Simulation summary

crystal & symmetry & functional & formation energy [eV/atom] \\
\hline
Cs2PbTa6Cl18 & R-3 & r2SCAN & -1.66 \\